{"compound": "MnVO4", "space_group": "C2/c", "method": "r2SCAN+U", "conventional cell volume [Å³]": 292.1, "number of formula units Z": 4, "volume per atom [Å³]": 12.17}
{"compound": "NbAl", "space_group": "Cmcm", "method": "r²SCAN", "unit cell volume [Å³]": 134.8, "number of atoms in the cell": 8, "volume per atom [Å³]": 16.85}
{"compound": "TiMo5", "space_group": "P4/mmm", "method": "CHGNet 0.3.0 (machine-learned potential)", "cell volume V [Å³]": 95.15, "number of atoms in the cell": 6}
{"compound": "magnesium aluminate spinel", "method": "TPSS", "unit cell volume [Å³]": 537.8, "number of atoms in the cell": 56}
{"compound": "LaVS4", "space_group": "P-1", "method": "r2SCAN+rVV10", "unit cell volume (72 atoms) [Å³]": 1513}
{"compound": "ZnSiPSb", "space_group": "R3m", "method": "GGA-PBE", "unit cell volume (hexagonal axes, Z = 3) [Å³]": 285.2, "volume per atom [Å³]": 23.77}
{"compound": "RbKNaAs", "space_group": "P63mc", "method": "SevenNet-l3i5 (machine-learned potential)", "cell volume (8 atoms) [Å³]": 283.1, "volume per atom [Å³]": 35.39}
{"compound": "Ga4TeSe5", "space_group": "P1", "method": "HSE06", "cell volume V [Å³]": 264.3, "number of formula units Z": 1}